Calculated properties

## Sb$_5$Sn [R32, No. 155]
GGA-PBE results
density of electronic states g(E) within roughly 0.2 eV on either side of the Fermi level: 0.554 states/eV per atom

## Cu$_9$Ga$_{13}$S$_{24}$ [P-4, No. 81]
a calculation of effective masses (r2SCAN on HSE06+D3's structure, without spin-orbit coupling) results
average hole effective mass: 2.63 mₑ
electron density-of-states effective mass: 0.43 mₑ
electron effective mass in the lightest direction: 0.32 mₑ
electron effective mass in the heaviest direction: 4.37 mₑ
energy separation to the next conduction band at the CBM: 0.36 eV
DOS effective mass m$_d$* for holes: 2.58 mₑ

## Lu$_2$NpSc$_2$Pt$_5$ [Cmcm, No. 63]
GGA-PBEsol results
average volume per atom: 19.6 Å^3/atom

## Eu$_2$SeCl$_2$ [P-3m1, No. 164]
r2SCAN+U, with Eu²⁺ and U = 5 eV results
energy position of the first unoccupied 4f state from r²SCAN+U: 11.1 eV
uppermost filled 4f level position calculated with r2SCAN + Hubbard U: 0.8 eV

## La$_2$TeI$_2$ [P-3m1, No. 164]
r2SCAN+rVV10 results
mass per unit volume: 5.65 g cm⁻³
energy relative to competing phases: -4 meV per atom
cohesive energy: 4.51 eV per atom
DOS(E$_F$): 0.54 per eV per atom

## Ta2ICl [P-6]
r2SCAN+rVV10 results
mass per unit volume: 7.72 g cm⁻³
energy relative to competing phases: 416 meV per atom
cohesive energy: 5.21 eV per atom
DOS(E$_F$): 0.18 per eV per atom

## ZrNbC [R3m, No. 160]
GGA-PBEsol results
average volume per atom: 15.2 Å^3/atom

## CeNF [F-43m]
r²SCAN results
heat of formation: -2.70 eV per atom